DFT results

Crystal	Space group	Theory	Result
Sc2LaTe4	Cmcm	r²SCAN+rVV10	conventional cell volume 837.5 Å³; number of formula units Z 4; volume per atom 29.91 Å³
chalcopyrite AlCuTe2	-	HSE06+D3	conventional cell volume 420.6 Å³; number of formula units Z 4
PbZnSe2	P-6m2	LDA	conventional cell volume 230.1 Å³; number of formula units Z 2; volume per atom 28.76 Å³
cubic ZnS	-	PBE	conventional cell volume 162.0 Å³; number of atoms in the cell 8
TaNb2TiO8	Pm	PBE	conventional cell volume 140.9 Å³; number of formula units Z 1
TeO2	Ima2	SevenNet-l3i5 (machine-learned potential)	conventional cell volume (24 atoms) 422.2 Å³
RbZnCl3	P63/mmc	PBEsol	conventional cell volume (10 atoms) 251.3 Å³
lawrencite (FeCl2)	R-3m	r2SCAN	conventional cell volume (hexagonal axes, 9 atoms) 201.5 Å³; volume per atom 22.39 Å³